CaCuAl4 (Cmcm) by DFT (r2SCAN) → volume-normalised absorption cross-section of a small spherical particle in water over 400–700 nm 9.9 μm²/μm³, volume-normalised absorption cross-section of a small spherical particle in water over 700–1350 nm 4.2 μm²/μm³
Mg3Au4Zn4 (Immm) by DFT (r2SCAN) → volume-normalised absorption cross-section of a small spherical particle in water over 400–700 nm 11 μm²/μm³, volume-normalised absorption cross-section of a small spherical particle in water over 700–1350 nm 2.1 μm²/μm³
Ge$_{6}$Os$_{7}$Sc$_{4}$ (Im$\bar{3}$m) by DFT (r2SCAN) → volume-normalised absorption cross-section of a small spherical particle in water over 400–700 nm 10 μm²/μm³, volume-normalised absorption cross-section of a small spherical particle in water over 700–1350 nm 5.1 μm²/μm³
Rh$_{5}$Sb$_{3}$Sr (Cmcm) by DFT (r2SCAN) → volume-normalised absorption cross-section of a small spherical particle in water over 400–700 nm 19 μm²/μm³, volume-normalised absorption cross-section of a small spherical particle in water over 700–1350 nm 4.8 μm²/μm³
Ga$_{5}$In$_{4}$Sn (P4/nmm) by DFT (r2SCAN) → volume-normalised absorption cross-section of a small spherical particle in water over 400–700 nm 6.3 μm²/μm³, volume-normalised absorption cross-section of a small spherical particle in water over 700–1350 nm 1.6 μm²/μm³
Ca$_{2}$Pt$_{2}$Zn$_{15}$ (R$\bar{3}$m) by DFT (r2SCAN) → volume-normalised absorption cross-section of a small spherical particle in water over 400–700 nm 16 μm²/μm³, volume-normalised absorption cross-section of a small spherical particle in water over 700–1350 nm 2.5 μm²/μm³
CuDyPb (P6$_{3}$mc) by DFT (r2SCAN) → volume-normalised absorption cross-section of a small spherical particle in water over 400–700 nm 13 μm²/μm³, volume-normalised absorption cross-section of a small spherical particle in water over 700–1350 nm 2.6 μm²/μm³
Sc2Zn16Al (R3m) by DFT (r2SCAN) → volume-normalised absorption cross-section of a small spherical particle in water over 400–700 nm 8.2 μm²/μm³, volume-normalised absorption cross-section of a small spherical particle in water over 700–1350 nm 3.9 μm²/μm³
C$_{3}$P$_{3}$Ta$_{2}$V$_{4}$ (C2/c) by DFT (r2SCAN) → volume-normalised absorption cross-section of a small spherical particle in water over 400–700 nm 12 μm²/μm³, volume-normalised absorption cross-section of a small spherical particle in water over 700–1350 nm 5.1 μm²/μm³
CuNiSe$_{4}$ (C2/m) by DFT (r2SCAN) → volume-normalised absorption cross-section of a small spherical particle in water over 400–700 nm 18 μm²/μm³, volume-normalised absorption cross-section of a small spherical particle in water over 700–1350 nm 3.5 μm²/μm³
CuFe$_{3}$Nb$_{2}$ (P6$_{3}$/mmc) by DFT (r2SCAN) → volume-normalised absorption cross-section of a small spherical particle in water over 400–700 nm 11 μm²/μm³, volume-normalised absorption cross-section of a small spherical particle in water over 700–1350 nm 3.4 μm²/μm³
TmPd2Si (Pnma) by DFT (r2SCAN) → volume-normalised absorption cross-section of a small spherical particle in water over 400–700 nm 17 μm²/μm³, volume-normalised absorption cross-section of a small spherical particle in water over 700–1350 nm 5.0 μm²/μm³
InPtZr (P$\bar{6}$2c) by DFT (r2SCAN) → volume-normalised absorption cross-section of a small spherical particle in water over 400–700 nm 12 μm²/μm³, volume-normalised absorption cross-section of a small spherical particle in water over 700–1350 nm 3.2 μm²/μm³
InZnZr$_{2}$ (P4/mmm) by DFT (r2SCAN) → volume-normalised absorption cross-section of a small spherical particle in water over 400–700 nm 15 μm²/μm³, volume-normalised absorption cross-section of a small spherical particle in water over 700–1350 nm 6.4 μm²/μm³
YCoRh2B (P4/mmm) by DFT (r2SCAN) → volume-normalised absorption cross-section of a small spherical particle in water over 400–700 nm 13 μm²/μm³, volume-normalised absorption cross-section of a small spherical particle in water over 700–1350 nm 3.0 μm²/μm³
In$_{12}$ScSr$_{3}$ (P4/mmm) by DFT (r2SCAN) → volume-normalised absorption cross-section of a small spherical particle in water over 400–700 nm 14 μm²/μm³, volume-normalised absorption cross-section of a small spherical particle in water over 700–1350 nm 2.4 μm²/μm³
Cu4AgAu (F-43m) by DFT (r2SCAN) → volume-normalised absorption cross-section of a small spherical particle in water over 400–700 nm 21 μm²/μm³, volume-normalised absorption cross-section of a small spherical particle in water over 700–1350 nm 3.4 μm²/μm³
PbTe$_{4}$Y$_{5}$ (I4/m) by r2SCAN+rVV10 → volume-normalised absorption cross-section of a small spherical particle in water over 400–700 nm 18 μm²/μm³, volume-normalised absorption cross-section of a small spherical particle in water over 700–1350 nm 17 μm²/μm³
As$_{2}$CaRh$_{5}$ (Immm) by DFT (r2SCAN) → volume-normalised absorption cross-section of a small spherical particle in water over 400–700 nm 16 μm²/μm³, volume-normalised absorption cross-section of a small spherical particle in water over 700–1350 nm 4.6 μm²/μm³
NpMn2Ge2 (I4/mmm) by DFT (r2SCAN) → volume-normalised absorption cross-section of a small spherical particle in water over 400–700 nm 14 μm²/μm³, volume-normalised absorption cross-section of a small spherical particle in water over 700–1350 nm 4.9 μm²/μm³
MgPd2Zn2 (P4/mbm) by DFT (r2SCAN) → volume-normalised absorption cross-section of a small spherical particle in water over 400–700 nm 22 μm²/μm³, volume-normalised absorption cross-section of a small spherical particle in water over 700–1350 nm 6.9 μm²/μm³
ScSi$_{2}$Zn$_{2}$ (C2/m) by DFT (r2SCAN) → volume-normalised absorption cross-section of a small spherical particle in water over 400–700 nm 12 μm²/μm³, volume-normalised absorption cross-section of a small spherical particle in water over 700–1350 nm 4.4 μm²/μm³
InIr$_{2}$Sr$_{2}$ (Immm) by DFT (r2SCAN) → volume-normalised absorption cross-section of a small spherical particle in water over 400–700 nm 17 μm²/μm³, volume-normalised absorption cross-section of a small spherical particle in water over 700–1350 nm 5.8 μm²/μm³
Al$_{4}$CuPdSc$_{2}$ (Amm2) by DFT (r2SCAN) → volume-normalised absorption cross-section of a small spherical particle in water over 400–700 nm 16 μm²/μm³, volume-normalised absorption cross-section of a small spherical particle in water over 700–1350 nm 4.1 μm²/μm³
Au$_{2}$Sr (Imma) by DFT (r2SCAN) → volume-normalised absorption cross-section of a small spherical particle in water over 400–700 nm 22 μm²/μm³, volume-normalised absorption cross-section of a small spherical particle in water over 700–1350 nm 13 μm²/μm³
CaMg$_{11}$Pd (C2/m) by DFT (r2SCAN) → volume-normalised absorption cross-section of a small spherical particle in water over 400–700 nm 13 μm²/μm³, volume-normalised absorption cross-section of a small spherical particle in water over 700–1350 nm 2.6 μm²/μm³
CaLa$_{2}$Mg$_{3}$ (P4/mmm) by DFT (r2SCAN) → volume-normalised absorption cross-section of a small spherical particle in water over 400–700 nm 23 μm²/μm³, volume-normalised absorption cross-section of a small spherical particle in water over 700–1350 nm 5.8 μm²/μm³
Au$_{4}$Ca$_{2}$In$_{3}$ (Cmce) by DFT (r2SCAN) → volume-normalised absorption cross-section of a small spherical particle in water over 400–700 nm 21 μm²/μm³, volume-normalised absorption cross-section of a small spherical particle in water over 700–1350 nm 3.1 μm²/μm³
B$_{5}$Rh$_{3}$W$_{2}$ (Imm2) by DFT (r2SCAN) → volume-normalised absorption cross-section of a small spherical particle in water over 400–700 nm 12 μm²/μm³, volume-normalised absorption cross-section of a small spherical particle in water over 700–1350 nm 4.3 μm²/μm³
GaHfTa (Fmmm) by DFT (r2SCAN) → volume-normalised absorption cross-section of a small spherical particle in water over 400–700 nm 14 μm²/μm³, volume-normalised absorption cross-section of a small spherical particle in water over 700–1350 nm 4.9 μm²/μm³
Al$_{2}$Pd$_{9}$Sn (P4/mmm) by DFT (r2SCAN) → volume-normalised absorption cross-section of a small spherical particle in water over 400–700 nm 13 μm²/μm³, volume-normalised absorption cross-section of a small spherical particle in water over 700–1350 nm 4.0 μm²/μm³
CuSb2S4 (Fd-3m) by DFT (r2SCAN) → volume-normalised absorption cross-section of a small spherical particle in water over 400–700 nm 6.3 μm²/μm³, volume-normalised absorption cross-section of a small spherical particle in water over 700–1350 nm 2.9 μm²/μm³